First-principles data

- CsLiI2 (P4/nmm): r2SCAN volume of the conventional unit cell (8 atoms) 336.7 Å³
- NaMgP (P4/nmm): SCAN+rVV10 volume of the conventional unit cell (Z = 2) 125.0 Å³, volume per atom 20.84 Å³
- LiMn3O6 (Cm): r2SCAN volume of the conventional unit cell (Z = 2) 190.0 Å³, volume per atom 9.500 Å³
- Pb4HgS3Se2 (R3m): r2SCAN unit-cell volume (hexagonal axes, Z = 3) 797.0 Å³, volume per atom 26.57 Å³
- PbVO4 (I41/a): r2SCAN+U unit cell volume (24 atoms) 300.2 Å³
- BaSiO3 (P2_12_12_1): r2SCAN+rVV10 unit-cell volume (20 atoms) 315.8 Å³
- KLaTi2O6 (Amm2): PBE unit cell volume (Z = 2) 245.1 Å³
- NbW2IrO8 (Cmmm): PBE cell volume V 276.1 Å³, number of atoms in the cell 24, volume per atom 11.51 Å³
- KHIF (Cm): r2SCAN+rVV10 conventional cell volume (Z = 2) 190.4 Å³
- OsRh3B8 (Amm2): SevenNet-l3i5 (machine-learned potential) cell volume V (24 atoms) 222.0 Å³
- VOF3 (Cmcm): r2SCAN+D4 cell volume 231.4 Å³, number of atoms in the cell 20
- Ge2SSe (P4/mmm): LDA unit cell volume 79.28 Å³, number of formula units Z 1